Simulation summary

Within PET-OMat-S (machine-learned potential), hexagonal CuLaGe (P63/mmc) is found to have a volume of the unit cell (6 atoms) of 132.2 Å³ and a volume per atom of 22.04 Å³.